LiIrF5 in C2/c
functional: r²SCAN
remark: Some of its fitted couplings may be false, so none of these values can be relied on
average iridium spin moment with its induced spin polarisation included: 1 μB

BaV(PO4)2 in P-1
functional: r2SCAN+U
average vanadium spin moment with its induced spin polarisation included: 1 μB

scheelite holmium chromate
functional: r2SCAN+U
average chromium spin moment with its induced spin polarisation included: 1 μB

tetragonal Sr3CaFe4O12 in P4/mmm
functional: r²SCAN
average iron spin moment with its induced spin polarisation included: 3.89 μB

tetragonal Rh4PdPt5 in P4/mmm
functional: r²SCAN
average palladium spin moment with its induced spin polarisation included: 0.27 μB

rhombohedral Na3MnCr3Se8 in R-3m
functional: r²SCAN
average manganese spin moment with its induced spin polarisation included: 3 μB
average chromium spin moment with its induced spin polarisation included: 3 μB